First-principles data

PBEsol+DMFT predicts that the (10-10) face of Co3RuNb2 (P6_3/mmc, No. 194) (thickness t = 4.1 Å) has an electronic specific heat coefficient of 36.396 mJ/(mol K²).
PBEsol+DMFT gives VTiHf2N2 (Pm, No. 6) an electronic specific heat coefficient of 8.274 mJ/(mol K²).